First-principles data

According to r2SCAN, the (10-10) surface of Fe2Co3Ge [P-3m1, no. 164] (terminated by CoGe over FeCo) has a work function Φ of 4.4 eV.

According to r²SCAN+rVV10, LaMg3(110) [Fm-3m]/MgB2(10-11) [P6/mmm] has a separation work of 2.22 J m⁻², a shortest interfacial contact distance of 2.33 Å and a contact potential difference Φ(LaMg3) − Φ(MgB2) of -0.0339 eV.

According to r2SCAN, half-Heusler FeTiTe has a highest thickness-shear piezoelectric coupling K² of 13.1 %, a thin-film piezo coefficient e31f (max.) of 2.34 C m⁻² and a maximum piezoelectric energy-harvesting figure of merit (FOM) of 16.3 GPa.

At the r2SCAN level, LaNiAl4 [Cmcm, no. 63] shows a bare Drude plasma energy of 4.05 eV, a smallest eigenvalue of the unscreened plasma frequency tensor of 3.11 eV, a lowest plasmon energy of 14.56 eV, a plasmonic quality factor −ε1/ε2 at 633 nm of 0.07, a solar absorptance at zero transmittance of 39 % and a visible light transmittance of a 10 nm film of 19 %.

At the r²SCAN+rVV10 level, SiAlZrOx glass (Si:Al:Zr = 50:29:21) (remark: a learned potential made the glass) shows a harmonic cV at 500 K of 0.824 J/g·K and a harmonic cV at 600 K of 0.870 J/g·K.

At the r2SCAN level, cubic perovskite LaFeO3 shows a unit cell dimension a of 3.892 Å, a calculated density of 6.838 g cm⁻³ and a mean NN distance of 2.107 Å. As measured, LaFeO3 (orthorhombic perovskite, Pbnm, Pnma) has a density of 6.705 g/cm³ (powder, XRD Rietveld refinement).

According to HISS, the point defect Va_{Sc}[0] in Mg4ScZn5 [P4/mmm, no. 123] (40-site supercell) has a DOS near EF (about ±0.4 eV) of 0.272 states/eV per atom.

At the r²SCAN+rVV10 level, Rb6OBr4 [R-3c] shows a ⟨q_Bader⟩(Rb) of 0.81 e, a ⟨q_Bader⟩(O) of -1.49 e and a ⟨q_Bader⟩(Br) of -0.84 e.

According to r2SCAN, NiAl6Ge2 [P-62m] has a Ni–Al nearest-neighbor distance of 2.46 Å and an Al–Ge nearest-neighbor distance of 2.56 Å.

According to r2SCAN, Sr2Pt4Zn3Ge [P-4m2, no. 115] has a Pt–Ge nearest-neighbor distance of 2.52 Å, a Pt–Zn nearest-neighbor distance of 2.52 Å and a Sr–Zn nearest-neighbor distance of 3.30 Å.

According to r²SCAN+rVV10 with HSE06 band edges, V2C(110) [Pbcn] on top of ZrS3(001) [P2_1/m] (remark: this method failed a lab check: a barrier's change between two metals on one substrate) has a Schottky barrier to the conduction band of 0.05 eV and a Schottky barrier to the valence band of 1.91 eV.

At the r²SCAN+rVV10 level, Sr6As2PN [P2_1/c, no. 14] shows an occupation n_2p per N atom of 4.9 and a normalized first moment of the occupied N 2p projected density of states about the VBM of -0.80 eV.

According to r²SCAN+rVV10, GeSiSe4 [P-42m] (orbitals: Ge Se Si) has an energy of exfoliation of 16.6 meV Å⁻², a monolayer VBM Ge(s) fraction of 0.00 %, a monolayer VBM Ge(p) fraction of 0.00 %, a monolayer VBM Se(s) fraction of 0.00 %, a monolayer VBM Se(p) fraction of 99 % and a monolayer VBM Si(s) fraction of 0.00 %.

At the r2SCAN level, ErYCu2O2S2 [P4mm] shows a cell volume per atom of 15 Å3/atom.

At the PBEsol level, the (0001) surface of LuHgIn [P6_3mc, no. 186] shows a surface formation energy of 1.1 J m⁻².

At the r²SCAN shifted to the HSE06 gap level, NdDyS3 [Pnma, no. 62] (remark: 4f levels left out) shows a theoretical excess of the optical onset over the energy gap of 0.53 eV, a threshold energy for direct absorption of 10 per micrometer of 3.03 eV, a linear absorption coefficient (direct transitions, 589 nm) of 0.95 per μm and a η_max of an ideal 0.5 μm thick solar cell (direct transitions only) of 13.2 %.